Calculated properties

Formula, Space group, Case, Functional, Remark, Conduction band minimum below the vacuum level [eV]
trigonal Co1 F6 Mg1 Sr1, "P3̄1c, #163", "(101̄0) face, a half layer of Sr₂F₄ termination above MgCo, from the bulk band edges", r2SCAN+U, -, 2.1
rhombohedral Ba4 O6 Pt1, "R3̄c, #167", "(011̄2) face, a half layer of Ba termination above O, from the bulk band edges", DFT (r2SCAN), "The ionisation energy lies outside the usual range, so it may be wrong", -1.1
monoclinic F4 K2 Pd1, "C2/m, #12", "(1 1 0) face, film 10.0 angstroms in thickness", DFT (LDA), -, 2.8
monoclinic As3 P1 Sn2 Zn2, "C2, #5", "(1 1 0) face, a half layer of As termination above Zn, As and Sn, from the bulk band edges", hybrid DFT (HSE06), -, 3.7
trigonal Al1 C1 N1 Si1, "P3m1, #156", "(112̄0) face, film 6.2 angstroms in thickness", DFT-PBEsol, -, 3.2
V(PO4)F, P-1, "(011) surface, ending in O over F and PO, from the bulk band edges", hybrid DFT (HSE06), -, 6.0
CsN3O4, Pca21, "(110) surface, ending in NO over O, half a plane of N4O2 and Cs, from the bulk band edges", hybrid DFT (HSE06), -, 3.7
orthorhombic B4 H16 Na1 Y1, "C222₁, #20", "(1 1 0) face, Na termination above 3 H, from the bulk band edges", hybrid DFT (HSE06), -, 1.4
Mg3HfTi2N6, C2/m, "(010) surface, 9.2 Å film", HSEsol, -, 3.0
tetragonal Hg1 K2 O2, "I4/mmm, #139", "(0 0 1) face, K termination above O, from the bulk band edges", hybrid DFT (HSE06), -, 0.6
Cs2KRh(CN)6, P21/c, "(010) surface, ending in N over CN and C, from the bulk band edges", hybrid DFT (HSE06), -, 1.6
orthorhombic C1 F1 La1 N2, "Cmcm, #63", "(1 0 0) face, film 3.8 angstroms in thickness", DFT-PBEsol, -, 3.0
wurtzite-stannite Cu₂MgSiS₄, -, "(1 2 0) face, CuS termination above Mg, S and S, from the bulk band edges", hybrid DFT (HSE06), -, 2.7
monoclinic Bi1 La1 O2 Se1, "P2₁/m, #11", "(0 1 0) face, film 8.1 angstroms in thickness", DFT (LDA), -, 2.4
monoclinic Ba2 Cd2 Sb3, "C2/m, #12", "(0 0 1) face, Ba termination above Sb, from the bulk band edges", hybrid DFT (HSE06), -, 2.8
Sb2SeTe2, C2/m, "sheet, 1 layer", rev-vdW-DF2, -, 4.8
marcasite-type NiSe₂, -, "(0 1 0) face, Se termination above Ni, from the bulk band edges", DFT (r2SCAN), -, 4.7
GdPS, Pnma, "(101) surface, ending in Gd over Gd and S, from the bulk band edges", hybrid DFT (HSE06), -, 3.3
monoclinic Ge4 O9 Sn1, "C2, #5", "(1 0 0) face, O termination above Ge (out of GeO), O (out of GeO) and O, from the bulk band edges", hybrid DFT (HSE06), -, 3.5
monoclinic Ag1 In1 O7 P2, "P2₁/c, #14", "(1 1 1̄) face, 2 O (out of 5 O) termination above O (out of PO₂), P, Ag, Ag, O, PO (out of PO₂), 3 O (out of 5 O) and O, from the bulk band edges", DFT (r2SCAN), -, 5.1
Na2PdH6, Fm-3m, "(111) surface, 12.5 Å film", hybrid DFT (HSE06), -, 2.2
monoclinic Cr1 Nb1 O4, "C2/m, #12", "(0 1 0) face, Cr1 Nb1 O4 termination above Cr1 Nb1 O4, from the bulk band edges", r2SCAN+U, -, 3.5
tetragonal Cu₂CdGeSe₄, -, "(1 0 1) face, a half layer of Cd termination above Se, from the bulk band edges", DFT (r2SCAN), -, 4.7